DFT results

Formula & Symmetry & System & Theory & Remark & d$_{FC}$ (hole capture, initial charge state -1) [eV] & Average phonon energy for hole capture in charge state -1 [meV] & Lower bound on the Huang–Rhys factor S for hole capture in charge state -1 & Classical nonradiative hole-trapping barrier (defect charge -1 before capture) [eV] & Emission maximum assuming radiative hole capture by a center of charge -1 [eV] \\
\hline
IGZO (ZnInGaO$_{4}$) & R3m & arsenic atom occupying an oxygen lattice site (As$_{O}$), site 3a at 0 0 0.36 & DD-RSH-CAM & further charges may be stable & 0.76 & 54 & 14.1 & 2.44 & 2.72 \\